At the DFT (PBE) level, beta-NiZn (Pm-3m) shows a unit-cell volume (Z = 1) of 24.25 Å³ and a volume per atom of 12.12 Å³. At the r2SCAN+D3(BJ) level, PtAgC₄N₄ (Cmcm) shows a unit-cell volume of 712.4 Å³ and a number of atoms in the cell of 40. According to r2SCAN+rVV10, Cs2RbIn2AlSe6 (I4/mcm) has a unit-cell volume of 1484 Å³ and a number of formula units Z of 4. According to HSE06+D3(BJ), In₂TeSe (P1) (remark: doubtful: it relaxed to a cell whose proportions differ from the given one's by over 8%) has a unit-cell volume of 109.8 Å³ and a number of formula units Z of 1. At the hybrid DFT (HSE06) level, HfV₂O₄ (I4₁/amd) shows a unit-cell volume (Z = 4) of 290.8 Å³. At the mBEEF level, L10 CoPt (P4/mmm) shows a unit-cell volume of 26.04 Å³ and a number of formula units Z of 1. At the DFT (PBEsol) level, RhSn (P6/mmm) shows a unit-cell volume of 114.7 Å³ and a number of formula units Z of 3. At the r2SCAN+rVV10 level, RuRh₂Pt (I4̄m2) shows a unit-cell volume (Z = 2) of 111.7 Å³ and a volume per atom of 13.97 Å³. According to hybrid DFT (HSE06), MoPd₃Se₈ (R3̄) has a unit-cell volume (hexagonal axes) of 702.5 Å³, a number of formula units Z of 3 and a volume per atom of 19.51 Å³. At the DFT (r2SCAN) level, Pb4CdS2Se3 (R3m) shows a unit-cell volume (hexagonal axes) of 808.2 Å³ and a number of atoms in the cell of 30. At the r2SCAN+SOC level, FrBa₂F₅ (I4/mmm) shows a unit-cell volume of 359.7 Å³, a number of formula units Z of 2 and a volume per atom of 22.48 Å³. According to DFT (r2SCAN), Pd₂PtZn₂O₈ (C2/m) has a unit-cell volume (26 atoms) of 297.1 Å³.